Computed values

hexagonal BN, N_{B}-Vac_{B} associate
functional: HSE06
remark: N_B–v_B(+3) can rearrange into a lower defect; a lower state of N_B–v_B(+3) may be missing; N_B–v_B(+3) may not be converged; N_B(+2) may not be converged; v_B can rearrange into a lower defect
E_bind (N_{B}^•• + Vac_{B}^× + h⁺ -> (N_{B}-Vac_{B})^•••, positive = bound): 3.98 eV

c-In2O3, Sn_{In}-Zn_{In} associate
functional: HSE06
E_bind (EF at midgap, positive = bound): 0.47 eV
E_bind (EF at the CBM, positive = bound): 0.47 eV
E_bind (neutral pair from neutral constituents, positive = bound): 2.27 eV

monoclinic HfO2 (P21/c), La on Hf's site next to Mg on Hf's site
functional: HSE06
remark: the host may rearrange around La_Hf–Mg_Hf(0)
E_bind (neutral pair from neutral constituents, positive = bound): 1.11 eV

quartz (SiO2) (#154), C_{Si}-Na_{i} associate
functional: HSE06
remark: the host may rearrange around C_Si–Na_i(-2); some electrons of C_Si–Na_i(-2) may be the host's own; C_Si–Na_i can rearrange into a lower defect; the host may rearrange around Na_i(-1)
E_bind (C_{Si}^× + Na_{i}′ + e⁻ -> (C_{Si}-Na_{i})′′, positive = bound): 2.38 eV

hexagonal La2O3, Ge_{La}-Vac_{La} associate
functional: r2SCAN
remark: the host may rearrange around Ge_La–v_La(0); Ge_La–v_La can rearrange into a lower defect; the host may rearrange around v_La(-1)
E_bind (Ge_{La}^• + Vac_{La}′ -> (Ge_{La}-Vac_{La})^×, positive = bound): 0.58 eV

HfZrO4 (#7), Al_{Zr}-W_{Hf} associate, an ordered alloy
functional: r2SCAN
remark: some electrons of Al_Zr–W_Hf(-4) may be the host's own; some electrons of W_Hf(-3) may be the host's own
E_bind (Al_{Zr}′ + W_{Hf}′′′ -> (Al_{Zr}-W_{Hf})′′′′, positive = bound): -0.18 eV

hafnon (HfSiO4), P_{Si}-Ti_{Hf} associate
functional: HSE06
E_bind (EF at the VBM, positive = bound): 0.01 eV
E_bind (EF at midgap, positive = bound): 0.38 eV
E_bind (neutral pair from neutral constituents, positive = bound): 3.43 eV

InGaZnO4 (#10), Vac_{In}-Vac_{O} associate, an ordered alloy
functional: HSE06
remark: the host may rearrange around v_In–v_O(+2); a lower state of v_In–v_O(+2) may be missing; the host may rearrange around v_In(0)
E_bind (EF at the VBM, positive = bound): 1.16 eV